First-principles data

crystal  space group  method  clamped-ion permittivity ε$_{∞}$ computed with the r2SCAN functional
Zn(NO$_{3}$)$_{2}$  R-3, no. 148  r2SCAN  2.89